- orthorhombic TaNb<sub>2</sub>W<sub>2</sub> (Cmcm): r2SCAN rigidity modulus 56 GPa, tensile modulus 156 GPa
- orthorhombic HgZnSe<sub>2</sub> (Pna2<sub>1</sub>), n-type carriers: r²SCAN + SOC (remark: The undoped crystal's own electrons and holes change the coefficient by 10 μV/K or more up to 10¹⁸ per cm³ at 900 K, and the second set's often at heavier doping and lower temperature too. Those values hang on the gap, and on giving electrons and holes the same relaxation time. r2SCAN usually makes a gap too narrow. HSE06 gives these bands a gap of 0.97 eV) S (300 K, doping 1e+19 cm⁻³) -48 μV K⁻¹
- rhombohedral DyZnPO (R-3m): r2SCAN volume per atom 16.4 Å³ per atom
- cubic FeAl<sub>2</sub> (Fd-3m), neutral Al vacancy (12-fold site), 24 atoms/cell: LDA density of states within about 0.4 eV of the Fermi energy 0.717 states/eV per atom
- Hf3Ta5C4 (Pmc21): r2SCAN rigidity modulus 131 GPa, tensile modulus 330 GPa
- hexagonal Zr<sub>3</sub>Ti<sub>3</sub>Al<sub>2</sub>Si (P-62m): PET-OMAD-S (machine-learned potential) formation energy per atom -0.48 eV per atom
- orthorhombic SbPOCl<sub>8</sub> (Pnma), under 1.5 GPa pressure: r²SCAN+D3(BJ) (remark: without LO-TO splitting) highest phonon wavenumber at q = 0 (without LO–TO splitting) 1149 1/cm
- rhombohedral EuOH (R-3m), ε<sub>biax</sub> = -1.5% in the (0001) plane: PBEsol+SOC magnetic moment 1.99 Bohr magnetons per atom
- rhombohedral Cs<sub>6</sub>BeBi<sub>2</sub>Te(01-15) (R-3m): r²SCAN+rVV10 γ<sub>surf</sub> 0.23 J/m2
- monoclinic Sb<sub>4</sub>Se<sub>3</sub>S<sub>3</sub> (P2<sub>1</sub>/m), XPS Se 3d signal, reference: 2H-NbSe2, in space group 194: r2SCAN BE relative to the VBM 53.22 eV, core-level shift 0.12 eV, initial-state BE shift -0.03 eV, final-state contribution to the core-level shift 0.14 eV
- monoclinic Bi<sub>4</sub>HgS<sub>7</sub> (Cm): r²SCAN+rVV10 volume per atom 25.3 Å³ per atom
- HfTa2Mn3 (I4/mmm), I4/mmm order with 56% unlike pairs: MACE-MPA-0 (machine-learned potential) volume per atom 14.7 Å³ per atom